With r²SCAN, we obtain for tetragonal Al$_{2}$MgY$_{2}$ (space group P4/mbm) a zz component of the Al electric-field-gradient tensor in its principal axis system of -1.75 ×10²¹ V/m², a (V$_{xx}$ − V$_{yy}$)/V$_{zz}$ at the Al site of 1, an unsigned quadrupole coupling constant (QCC) of Al of 6.19 MHz and a highest Al NQR frequency of 1.64 MHz. Calculations on triclinic C$_{10}$H$_{19}$NO$_{6}$ (space group P1) with r²SCAN+rVV10 yield an electron effective mass of 2.30 m₀.